orthorhombic lanthanum lutetium oxide by PET-OMAD-S+D3(BJ) (machine-learned potential) -> unit-cell volume 286.4 Å³, number of formula units Z 4, volume per atom 14.32 Å³
NiPt (R-3m) by DFT (PBEsol) -> conventional cell volume (hexagonal axes, 6 atoms) 78.20 Å³